Simulation summary

| crystal | space group | case | theory | result |
|---|---|---|---|---|
| CoZn2 | P-3m1 | - | PET-OMat-S (machine-learned potential) | frequency of the lowest Γ-point optical mode (negative values denote imaginary frequencies) 85.94 1/cm |
| H6Li2O6Pt | P-3, No. 147 | lithium-site cadmium (Cd_Li), 1 in 6 | r2SCAN+D3(BJ) | a-axis length 5.459 angstrom; unit cell dimension c 4.414 angstrom; average nearest-neighbor distance at the 6-coordinate dopant site 2.262 angstrom; per-atom volume change ΔV/V_0 6.400 % |